Calculations on BaCdGa (space group P-6m2, #187) with DFT (LDA) yield a volume of the conventional unit cell of 83.13 Å³, a number of atoms in the cell of 3 and a volume per atom of 27.71 Å³.

With DFT-r2SCAN, we obtain for KAgBi2S4 (space group Cmc21) a unit cell volume of 856.0 Å³, a number of formula units Z of 4 and a volume per atom of 26.75 Å³.

With DFT-r2SCAN, we obtain for YZrSi2 (space group Pmn21, #31) a unit-cell volume of 156.5 Å³ and a number of atoms in the cell of 8.

Calculations on wurtzite GaSb (space group P63mc) with PET-OMat-S+D3(BJ) (machine-learned potential) yield a volume of the unit cell of 115.4 Å³ and a number of atoms in the cell of 4.

Calculations on TaCO4 (space group P42/mnm, #136) with DFT-r2SCAN yield a unit cell volume of 322.8 Å³, a number of atoms in the cell of 24 and a volume per atom of 13.45 Å³.

Calculations on Ruddlesden-Popper K3Zn2F7 with DFT-r2SCAN yield a unit cell volume (24 atoms) of 346.6 Å³.

With DFT-PBEsol, we obtain for CdZn3S4 (space group Pm, #6) a volume of the unit cell (8 atoms) of 164.6 Å³.

With MACE-MPA-0 (machine-learned potential), we obtain for Au2MgInSn (space group P-6m2, #187) a unit cell volume of 234.2 Å³, a number of formula units Z of 2 and a volume per atom of 23.42 Å³.

Calculations on Zn3HgS3Se (space group Amm2, #38) with DFT-r2SCAN yield a conventional cell volume (16 atoms) of 349.5 Å³.

Calculations on CdNiF6 (space group R-3, #148) with r2SCAN+rVV10 yield a conventional cell volume (hexagonal axes) of 659.0 Å³ and a number of atoms in the cell of 48.

With DFT-PBE, we obtain for BaSrLiReO6 (space group F-43m, #216) a unit cell volume (40 atoms) of 526.5 Å³.

Calculations on C16H12I2N4 (space group P21/c, #14) with r2SCAN+rVV10 yield a unit cell volume of 790.2 Å³ and a number of formula units Z of 2.